Task: estimate the DFT (r2SCAN) result for BaBi₂O₆ [#162].
Answer: electron effective mass 0.46 m_e

Task: estimate the r2SCAN+rVV10 with HSE06 band edges result for the YN(100) [Fm3̄m]/ScTaO₄(010) [P2/c] interface.
Answer: valence offset (film less substrate) 2.82 eV and conduction offset (film less substrate) -1.91 eV

Task: estimate the r2SCAN with HSE06 band edges result for the point defect As_S in NaS₂ [#122] (crystallographic site 16e, x/a = 0.12, y/b = 0.65, z/c = 0.65).
Answer: emission width at 300 K (hole capture at charge -1) 0.42 eV

Q: What does DFT (r2SCAN) give for PbMgF₄ [#36]?
A: The electrons per atom (filled shells, Pb 6s) is 1.9, the band centre from the valence band top (filled shells, Pb 6s) is -4.02 eV, the electrons per atom (filled shells, Pb 6p) is 0.7, the band centre from the valence band top (filled shells, Pb 6p) is -2.99 eV, the electrons per atom (filled shells, F 2p) is 5.7 and the band centre from the valence band top (filled shells, F 2p) is -2.22 eV.

Task: estimate the DFT (r2SCAN) result for ZnS [P3m1] (+1% biaxial strain in the (10-10) plane).
Answer: energy relative to the unstrained cell 1.708 meV/atom and mean in-plane stress, positive in tension 1.388 GPa

Task: estimate the DFT (r2SCAN) result for HfTi5Ru4 [P4/mmm].
Answer: plasma frequency 3.38 eV, rms Fermi velocity 3.77 ×10⁵ m/s, resistivity times mean free path 18.9 ×10⁻¹⁶ Ω m², lowest plasma frequency 2.42 eV, highest plasma frequency 3.76 eV and resistivity times mean free path along best axis 15.4 ×10⁻¹⁶ Ω m²

Task: estimate the r2SCAN with HSE06 band edges result for Ti₅Si₃ on top of Si(100), with interfacial Ir (remark: this method failed its lab check).
Answer: electron barrier 0.58 eV and hole barrier 0.54 eV

Task: estimate the HSEsol result for Tl₂GeF₆(110) surface [#225] (thickness t = 12.0 Å).
Answer: calculated smallest direct gap 5.985 eV